According to PET-MAD-S 1.6 (machine-learned potential), MoPb2 (P6222) has a cell volume V of 199.2 Å³ and a number of atoms in the cell of 9.